r2SCAN with HSE06 band edges run on titanium iridium bismuth arsenide (Ti2Ir2BiAs) in Pm, arsenic-site phosphorus (P_As), site 1a at 0.99 0 0.51, in the growth that favours it most finished: E_f(q = 0, E_F = E_VBM) = 0.46 eV
r2SCAN run on hafnium zirconium nitride (Hf2ZrN2) in R-3m, neutral missing nitrogen atom (v_N), N-rich finished: formation energy = 4.0 eV
r2SCAN run on intermetallic PdAu2Al6 in Immm finished: worst-axis ρ_0λ = 10.7 ×10⁻¹⁶ Ω m²
r2SCAN+rVV10 and r2SCAN run on magnesium indium selenide (Mg3In2Se6) in R3 finished: Fröhlich α (electrons) = 0.714, conduction-band polaron binding energy = 20 meV, electron polaron effective mass = 0.22 m_0, Fröhlich coupling constant α for holes = 1.74, hole-polaron binding energy E_b = 51 meV